Simulation summary

Compound; Space group; experiment; Theory; Result
SrWO4; Cmc21, orthorhombic; "SrWO4 (I41/a): formation enthalpy -2.879 eV/atom (298 K); SrWO4 (tetragonal, I41/a): density 6.372 g/cm³ (X-ray)"; r2SCAN; "energy above the hull (EAH) 99 meV per atom; atomisation energy per atom 6.31 eV/atom; crystallographic density Dx 6.89 g/cm3; heat of formation with spin-orbit effects included -2.782 eV/atom"
beta-LaSc3(BO3)4; R32; LaSc3(BO3)4 (monoclinic, C2/c): density 3.8 g/cm³ (single crystal, undoped); r2SCAN; "energy above the hull (EAH) 110 meV per atom; atomisation energy per atom 6.93 eV/atom; crystallographic density Dx 3.80 g/cm3"
C13H8ClNO3; P-1, triclinic; -; r²SCAN+rVV10; "energy above the hull (EAH) 390 meV per atom; atomisation energy per atom 5.24 eV/atom; crystallographic density Dx 1.61 g/cm3"
GaAl2N3; Cm; -; r2SCAN; "energy above the hull (EAH) 6 meV per atom; atomisation energy per atom 5.36 eV/atom; crystallographic density Dx 4.27 g/cm3"
UO2Cl; Cmcm; UO2Cl (phase not stated): formation enthalpy -1169.4 kJ/mol, or -3.03 eV/atom (298 K); r²SCAN+rVV10; "energy above the hull (EAH) 0.0 meV per atom; atomisation energy per atom 6.35 eV/atom; crystallographic density Dx 6.64 g/cm3; heat of formation with spin-orbit effects included -3.132 eV/atom"
C9H20Br4ClN; I-4, tetragonal; -; r²SCAN+rVV10; "energy above the hull (EAH) 121 meV per atom; atomisation energy per atom 3.83 eV/atom; crystallographic density Dx 2.17 g/cm3"
C18N2S2Br2F10; P21/c, monoclinic; -; r²SCAN+rVV10; "energy above the hull (EAH) 312 meV per atom; atomisation energy per atom 5.34 eV/atom; crystallographic density Dx 2.36 g/cm3"
C5H14Cl4N3Sb; P-1; -; r²SCAN+rVV10; "energy above the hull (EAH) 162 meV per atom; atomisation energy per atom 3.86 eV/atom; crystallographic density Dx 1.99 g/cm3; heat of formation with spin-orbit effects included -0.385 eV/atom"